PbSn3Cd2Be2As8 (C2) by r2SCAN -> cell volume V (32 atoms) 815.7 Å³, volume per atom 25.49 Å³
LaInO3 (R-3c) by PBEsol -> unit cell volume (hexagonal axes) 418.3 Å³, number of atoms in the cell 30
ordered AuI0.5Cl0.5 (I41md) by rev-vdW-DF2 -> unit cell volume 472.3 Å³, number of atoms in the cell 16
Cs2CuScCl6 (P-3m1) by PBEsol -> unit-cell volume 268.3 Å³, number of atoms in the cell 10
Hg2TeSe (P2/m) by r²SCAN+rVV10 -> volume of the conventional unit cell 242.7 Å³, number of formula units Z 2
PbAg40Si7O32 (Cm) by r²SCANh -> unit cell volume 2286 Å³, number of atoms in the cell 160
InCr5S8 (indium chromium sulfide) (Cm) by r2SCAN -> unit-cell volume 518.8 Å³, number of atoms in the cell 28
WAl5 (R-3c) by EAM (force field) -> volume of the conventional unit cell (hexagonal axes) 607.8 Å³, number of formula units Z 6
Pb2CdSn3S6 (lead cadmium tin sulfide) (C2/m) by SevenNet-l3i5 (machine-learned potential) -> cell volume V 610.9 Å³, number of formula units Z 2
MgCd5S4Te2 (P3m1) by HISS -> cell volume (Z = 1) 331.7 Å³
La3CuTiSe7 (lanthanum copper titanium selenide) (P63) by PET-OMat-S (machine-learned potential) -> unit cell volume (24 atoms) 626.7 Å³
palladium disulfide (Pbca) by HSE06 -> volume of the unit cell 265.1 Å³, number of formula units Z 4
VSn2Se3Te3 (P3m1) by optB88-vdW -> conventional cell volume (9 atoms) 247.8 Å³
LaBiAl2O6 (lanthanum bismuth aluminum oxide) (P-3m1) by r2SCAN -> volume of the unit cell 132.0 Å³, number of formula units Z 1
ErMnIn3 (P4/mmm) by PBE -> cell volume (15 atoms) 337.5 Å³
titanium orthosilicate (F-43m) by LDA -> unit cell volume 487.3 Å³, number of atoms in the cell 24, volume per atom 20.30 Å³
Sn2Pb2SeTe3 (R-3m) by r2SCAN -> unit cell volume (hexagonal axes) 772.8 Å³, number of formula units Z 3
cubic perovskite lead metastannate by PET-OMat-S (machine-learned potential) -> cell volume V (Z = 1) 70.30 Å³
HoTaF8 (holmium tantalum fluoride) (Cccm) by r2SCAN -> unit cell volume 663.6 Å³, number of atoms in the cell 40, volume per atom 16.59 Å³
B2PN (P-4m2) by SCAN -> cell volume (Z = 1) 34.64 Å³, volume per atom 8.659 Å³
Zn3CdSO3 (Pm) by SevenNet-l3i5 (machine-learned potential) -> cell volume (8 atoms) 124.3 Å³
Na2MgMnCl6 (sodium magnesium manganese chloride) (R3) by r²SCAN+U -> unit cell volume (hexagonal axes) 678.9 Å³, number of atoms in the cell 30
Cs3Cu3As2 (cesium copper arsenide) (R-3m) by r²SCAN+rVV10 -> unit-cell volume (hexagonal axes) 706.2 Å³, number of atoms in the cell 24
α-CdSO4 (Pmn21) by PBEsol -> unit cell volume 147.2 Å³, number of atoms in the cell 12